Calculated properties

dipotassium diselenide (KSe) (P6₃/mmc, No. 194) by HSE06 -> minimum optical phonon frequency ω_min at the Γ point (imaginary modes negative) 38.65 1/cm
CoB (Pnma), +0.8% biaxial strain in the (001) plane by r2SCAN -> minimum optical phonon frequency ω_min at the Γ point (imaginary modes negative) 193.5 1/cm
MgVO3 (Cmcm) by PBEsol -> minimum optical phonon frequency ω_min at the Γ point (imaginary modes negative) 89.52 1/cm
PbSc (Cmcm, No. 63) by r2SCAN -> minimum optical phonon frequency ω_min at the Γ point (imaginary modes negative) 39.04 1/cm
ZnHg₂Cd₃S₆ (P3m1, No. 156) by Stillinger-Weber (force field) -> minimum optical phonon frequency ω_min at the Γ point (imaginary modes negative) 35.08 1/cm
SnGaAu₂Sr (Imm2, No. 44) by HSE06 -> minimum optical phonon frequency ω_min at the Γ point (imaginary modes negative) 41.85 1/cm
Mo₃Nb₂W (P4/mmm, No. 123) by PET-OMAD-S (machine-learned potential) -> minimum optical phonon frequency ω_min at the Γ point (imaginary modes negative) 85.10 1/cm
Cd2HgSTe2 (I-4m2) by r2SCAN -> minimum optical phonon frequency ω_min at the Γ point (imaginary modes negative) 20.40 1/cm, κ_l,avg (300 K) 1.159 W/(m K), phonon thermal conductivity perpendicular to the c-axis at room temperature 1.326 W/(m K), Tr(κ_L)/3 at room temperature with zero isotopic mass variance 1.167 W/(m K)
CuNi₂Zr (I4̄m2, No. 119) by SevenNet-l3i5 (machine-learned potential) -> minimum optical phonon frequency ω_min at the Γ point (imaginary modes negative) 149.5 1/cm
monoclinic zirconium oxide by r2SCAN -> minimum optical phonon frequency ω_min at the Γ point (imaginary modes negative) 102.2 1/cm, κ_l,avg (300 K) 10.42 W/(m K), Tr(κ_L)/3 at room temperature with zero isotopic mass variance 10.53 W/(m K); vs measured: thermal conductivity = 7.1 W/(m K) (monoclinic, ceramic, 298 K, undoped)
ZnMg₃Se₃Te (Pm, No. 6) by PBEsol -> minimum optical phonon frequency ω_min at the Γ point (imaginary modes negative) 44.97 1/cm, mean clamped-ion dielectric constant 5.606, n_∞ (orientational average) 2.368
Al₃GaN₄ (R3m, No. 160), external pressure of 12 GPa by PBEsol -> minimum optical phonon frequency ω_min at the Γ point (imaginary modes negative) 123.4 1/cm, κ_l,avg (300 K) 157.4 W/(m K), phonon thermal conductivity perpendicular to the c-axis at room temperature 199.2 W/(m K), Tr(κ_L)/3 at room temperature with zero isotopic mass variance 165.4 W/(m K)
LaYO3 (P-3m1), +2% uniaxial strain along [0001] by PBEsol -> minimum optical phonon frequency ω_min at the Γ point (imaginary modes negative) 67.47 1/cm, κ_l,avg (300 K) 2.730 W/(m K), phonon thermal conductivity perpendicular to the c-axis at room temperature 2.808 W/(m K), lattice thermal conductivity parallel to c (300 K) 2.575 W/(m K), Tr(κ_L)/3 at room temperature with zero isotopic mass variance 2.731 W/(m K)
SrCaGe (F-43m) by PBEsol -> minimum optical phonon frequency ω_min at the Γ point (imaginary modes negative) 134.7 1/cm
Au5AgGa (P4/mmm) by PBEsol -> minimum optical phonon frequency ω_min at the Γ point (imaginary modes negative) 57.57 1/cm, phonon-limited basal-plane resistivity at room temperature 6.701 μΩ·cm, phonon-limited electrical resistivity ρ_c at room temperature 7.517 μΩ·cm, electron-phonon coupling strength λ 0.367, electron mean free path (EMFP) at room temperature 15.02 nm
SnHfSe₂Te₂ (C2/m, No. 12) by PET-MAD-S 1.6 (machine-learned potential) (remark: doubtful: it relaxed to a cell whose proportions differ from the given one's by over 8%) -> minimum optical phonon frequency ω_min at the Γ point (imaginary modes negative) 41.96 1/cm